Q: What does GGA-PBEsol give for Cd$_5$ZnS$_5$Se (space group #156)?
A: The electron effective mass is 0.11 electron masses.

Task: estimate the GGA-PBEsol result for BaPd$_2$Sn$_2$ (space group #12) (uniaxial strain ε = +2.4% along [100]).
Answer: volume 24.7 Å³ per atom